First-principles data

cubic La-Zn-In compound LaZn2In (Fm-3m)
functional: DFT-PBEsol
conventional cell volume (Z = 4): 339.6 Å³
volume per atom: 21.22 Å³

Nb4VCrC2N4 (Cm)
functional: PET-OMat-S (machine-learned potential)
conventional cell volume: 249.8 Å³
number of formula units Z: 2